Computed values

Q: What does MS0 give for Ge2H6O2S (Cmcm) (-2.25% uniaxial strain along [010], other dimensions held) (remark: doubtful)?
A: The directionally averaged hole effective mass (harmonic mean) is 1.578 m0.